Within r2SCAN+SOC, Li7Ge2 in Cmmm (remark: The undoped crystal's own electrons and holes change the coefficient by 10 μV/K or more up to 10²¹ per cm³ at 300 K, up to 10²¹ at 600 K and up to 10²¹ at 900 K, and the second set's often at heavier doping and lower temperature too. Those values, of which some even have their sign reversed, hang on the overlap, and on giving electrons and holes the same relaxation time. r2SCAN can close a real gap. HSE06 gives these bands no gap) is found to have a thermoelectric power of the undoped crystal at 300 K of -5 μV K⁻¹, a thermoelectric power of the undoped crystal at 600 K of -9 μV K⁻¹ and a thermoelectric power of the undoped crystal at 900 K of -11 μV K⁻¹.
Within r2SCAN, ordered Ga0.5Al0.5P in P-4m2, tetragonal (T/K = 600) is found to have a phononic part of the thermal conductivity of 23 W/(m·K), an isotopically pure lattice thermal conductivity of 23 W/(m·K), a κ_ph with boundary scattering for 100 nm grains of 11 W/(m·K), a thermal diffusivity α (lattice only) of 12 mm²/s, a volumetric heat capacity at constant volume of 1.94 MJ/(m³ K) and a specific-heat-weighted anharmonic phonon linewidth in percent of frequency of 1.1.
Within PBEsol, B4InSb5 in Imm2, orthorhombic is found to have a D(E) averaged from about 0.2 eV below to about 0.2 eV above E_F of 0.138 states/eV per atom, an arithmetic mean of the Voigt and Reuss shear moduli of 49.85 GPa, a VRH Young's modulus of 124.9 GPa, an isotropic Poisson ratio (VRH) of 0.253, an empirically estimated Vickers hardness of 7.528 GPa and a polycrystalline longitudinal sound velocity of 4.900 km s⁻¹.
Within r2SCAN, AcBiK2S4 in P2/m, monoclinic is found to have a mean atomic volume of 29.3 Å³ per atom.
Within HSE06+SOC, mobile holes (h⁺) in SbSe3Y in P21/m, monoclinic is found to have a thermoelectric power at 300 K and a carrier density of 1e+18 cm⁻³ of 472 μV K⁻¹, a thermoelectric power at 300 K and a carrier density of 1e+19 cm⁻³ of 275 μV K⁻¹, a thermoelectric power at 300 K and a carrier density of 1e+20 cm⁻³ of 99 μV K⁻¹ and a thermoelectric power at 300 K and a carrier density of 1e+21 cm⁻³ of 31 μV K⁻¹.
Within r2SCAN+SOC, electrons in cinnabar (HgS) in P3221 is found to have a peak τ-scaled power factor σS²/τ at 300 K of 7.1 ×10¹⁰ W/(m K² s), a peak τ-scaled power factor σS²/τ at 600 K of 23 ×10¹⁰ W/(m K² s) and a peak τ-scaled power factor σS²/τ at 900 K of 44 ×10¹⁰ W/(m K² s).
Within r2SCAN+rVV10, CsCl-type HoMg (100) grown on face-centered cubic Pb (100), coincidence cell 4 is found to have a work of separation per unit area of 2.21 J/m^2, a minimum interfacial distance of 3.09 Å and a ΔΦ (HoMg relative to Pb) of -0.814 eV.
ScSnTe in P4/nmm, tetragonal (+0.5% isotropic strain within the (001) plane) was studied in HSE06, where its wavenumber of the lowest-lying optical phonon at the Brillouin zone centre (negative if imaginary) equals -25.94 1/cm.
Within r2SCAN+rVV10, C12H9Cl2CuN3S in Cc, monoclinic is found to have an E above hull of 274 meV/atom, a cohesive energy E_c of 4.99 eV/atom and a calculated density of 1.96 g cm⁻³.
O2Y3 in P-3m1, trigonal was studied in r2SCAN, where its computed band gap equals 0.00 eV.
AuPbPdZr in F-43m, cubic was studied in HSE06, where its D(E) averaged from about 0.2 eV below to about 0.2 eV above E_F equals 0.302 states/eV per atom and its mean carrier speed at the Fermi energy equals 8.807 10⁵ m/s.
Within r2SCAN, Be3Na4O5 in C2/c, monoclinic is found to have a mean atomic volume of 11.2 Å³ per atom.
Mg2Si2Y in P4/mmm, tetragonal (-1.6% isotropic strain within the (001) plane) was studied in r2SCAN (remark: without LO-TO splitting), where its ω_max(Γ) equals 487 1/cm.
Within PBEsol, Ge4SSeSn4Te6 in Pm, monoclinic (+2% isotropic strain within the (001) plane) (remark: doubtful: the gap is so narrow that the bands may be crossed or inverted) is found to have a computed band gap of 0.04 eV.
Pt2YZn4 in P42/mnm, tetragonal was studied in r2SCAN, where its bulk modulus B_0 equals 122 GPa.
Within r2SCAN+D4, GeSSe in P21/c, monoclinic is found to have an exfoliation energy (E_exf) of 13.6 meV/Å² and an exfoliation energy without dispersion correction of 4.37 meV/Å².